Simulation summary

CoAg2Ge2Te5 (space group Pca21) / r2SCAN+rVV10 / unit cell volume: 1969 Å³ / number of atoms in the cell: 80